Computed values

With r2SCAN meta-GGA, we obtain for wadeite-type Tl2TiSi3O9 an occupation n_6s per Tl atom of 1.9, a centroid of the occupied Tl 6s PDOS (E_VBM = 0) of -2.66 eV, an occupation n_6p per Tl atom of 0.5, a centroid of the occupied Tl 6p PDOS (E_VBM = 0) of -3.07 eV, an occupation n_3d per Ti atom of 1.9 and a centroid of the occupied Ti 3d PDOS (E_VBM = 0) of -3.67 eV.
With r2SCAN + SOC, we obtain for conduction electrons in thallium dihydrogen phosphate (P2_1/c) a S (600 K, doping 1e+18 cm⁻³) of -649 μV K⁻¹, a S (600 K, doping 1e+19 cm⁻³) of -451 μV K⁻¹, a S (600 K, doping 1e+20 cm⁻³) of -253 μV K⁻¹ and a S (600 K, doping 1e+21 cm⁻³) of -78 μV K⁻¹.
With r2SCAN+rVV10, we obtain for BaAgAuGeS4 (C2) a highest phonon frequency ω_max of 414 cm^-1, a frequency of the highest longitudinal optical (LO) mode at the Γ point of 414 cm^-1, a mean phonon frequency of 176 cm^-1, a Debye temperature from the first moment of the phonon density of states of 337 K, a maximum phonon gap of 25 cm^-1 and a vibrational zero-point energy of 32.7 meV atom⁻¹.
With r2SCAN meta-GGA, we obtain for Zr3Co7Ni2 (R-3m) a site-projected magnetic moment of Ni of 0.18 μ_B.
Calculations on holes in C10H12N2O4Zn (P2/c) with r2SCAN + SOC (remark: The holes are so heavy that they may hop rather than move in bands, which the calculation assumes) yield a S (900 K, doping 1e+18 cm⁻³) of 829 μV K⁻¹, a S (900 K, doping 1e+19 cm⁻³) of 631 μV K⁻¹, a S (900 K, doping 1e+20 cm⁻³) of 432 μV K⁻¹ and a S (900 K, doping 1e+21 cm⁻³) of 236 μV K⁻¹.
With HSE06 + SOC, we obtain for BiIn2S4 (Imma) a carrier concentration n = p in the undoped material at 300 K of 2.4e+21 cm^-3, a carrier concentration n = p in the undoped material at 600 K of 2.4e+21 cm^-3 and a carrier concentration n = p in the undoped material at 900 K of 2.4e+21 cm^-3.
Calculations on C16Cl8N2 (P-1) with optB86b-vdW yield a hole conductivity effective mass (directional harmonic mean) of 5.352 m_e.
With r2SCAN+U, we obtain for Co3In2O8 (C2/m) a total magnetic moment per atom of 0.08 Bohr magnetons per atom.
With r2SCAN meta-GGA, we obtain for Y6Al2SiS14 (P3) a largest electro-optic tensor element r_ij of 2.88 pm/V, a maximum n³r of 45.0 pm/V and a largest electro-optic n³r normalised to the permittivity along the field of 2.47 pm/V.
Calculations on Y2Pd2O5 (P42/m) with r2SCAN meta-GGA yield a Pd–O nearest-neighbor distance of 2.01 Å and an Y–O nearest-neighbor distance of 2.23 Å.
With PBEsol + SOC, we obtain for A15 V3Sb (Pm-3n) a critical temperature for superconductivity with Coulomb parameter μ* = 0.10 of 0.60 K and a critical temperature for superconductivity with Coulomb parameter μ* = 0.16 of 0.00 K.
With r2SCAN + SOC, we obtain for Rb3LiSi4 (Pnma) a r2SCAN+SOC band gap of 1.77 eV.
Calculations on bismuth tellurobromide (P3m1) with r2SCAN+rVV10 yield a hole eff. mass (ab plane) of 0.93 m_e and a c-axis hole effective mass of 0.73 m_e.
Calculations on HfTiS6 (Pm) with r2SCAN+rVV10 (remark: without LO-TO splitting) yield a top zone-centre optical mode of 573 cm^-1.
Calculations on Y11Pt4Ga9 (Cmmm) with r2SCAN meta-GGA yield a Fermi-level DOS including spin-orbit effects of 0.47 per eV per atom.
With r2SCAN meta-GGA, we obtain for TaNb6Pd (I4/mmm) an unscreened Drude plasma energy of 4.76 eV, a minimum unscreened ħω_p over polarizations of 3.85 eV, an energy of the lowest plasmon mode of 12.14 eV, a Q_LSP (−ε′/ε″) at 633 nm of 0.48, a solar absorptance of an opaque sample of 29 % and a visible light transmittance of a 10 nm film of 15 %.
Calculations on InAlTe2 (I-42d) with HSE06 hybrid DFT yield a calculated minimum direct band gap of 2.071 eV and a hole conductivity effective mass (directional harmonic mean) of 0.488 m_e.
With DFT (PBEsol), we obtain for Ca2Ni3CuGe2 (P3m1) a Debye temperature from elastic constants of 348.8 K.
With HSE06 + SOC, we obtain for Zr2TiNi2Pd2As4 (Pm) a S (undoped, 300 K) of 2 μV K⁻¹, a S (undoped, 600 K) of 2 μV K⁻¹ and a S (undoped, 900 K) of -2 μV K⁻¹.
With r2SCAN+rVV10, we obtain for K2TlInTe4 (I-42m) a hole eff. mass (ab plane) of 0.57 m_e and a c-axis hole effective mass of 1.3 m_e.
With r2SCAN meta-GGA, we obtain for Sc5HfAg4 (P4/mmm) a volume of 20.6 Å3/atom.
Calculations on KScIn2Cl6 (R-3) with r2SCAN+rVV10 yield a formation energy relative to the convex hull of 16 meV atom⁻¹, a cohesion energy of 3.70 eV/atom and a crystallographic density D_x of 3.00 g/cm3.
Calculations on TiV2CrN4 (Cmmm) with DFT (PBEsol) (remark: doubtful) yield a total magnetic moment per atom of 0.05 Bohr magnetons per atom.
With HSE06 hybrid DFT, we obtain for the (11-20) face of BaCu (R-3m) (slab thickness = 6.6 Å) a calculated band gap of 0.00 eV.
With r2SCAN meta-GGA, we obtain for Mg16AuAl12 (Cm) a g(E_F) of 0.35 per eV per atom.
Calculations on the (001) surface of SnGeSe3 (C2/m) with r2SCAN+rVV10 yield a surface ionization energy of 5.46 eV.
Calculations on Ho3AlC (Pm-3m) with r2SCAN meta-GGA yield a reflectance dip wavelength of 700 nm and a dip reflectance of 41 %.
With DFT-LDA, we obtain for Mo2ReS5Te (Cm) a volume of 18.3 Å3/atom.
Calculations on PrSF (P4/nmm) (evaluated at temperature T = 600 K) with r2SCAN meta-GGA yield a phonon frequency below which 50% of the heat is carried for a grain size of 100 nm of 78 cm^-1 and a phonon frequency below which 90% of the heat is carried for a grain size of 100 nm of 208 cm^-1.
With r2SCAN meta-GGA, we obtain for AgSiBO4 (I-4) (evaluated at temperature T = 600 K) a phonon frequency below which 50% of the heat is carried for a grain size of 100 nm of 171 cm^-1 and a phonon frequency below which 90% of the heat is carried for a grain size of 100 nm of 467 cm^-1.
Calculations on Zr8Pt2CuNi (I4/mmm) with EAM (force field) yield a bulk modulus B of 118 GPa.
With PET-OMAD-S (machine-learned potential), we obtain for NiCu2In (P4/mmm) a bulk modulus B of 137 GPa.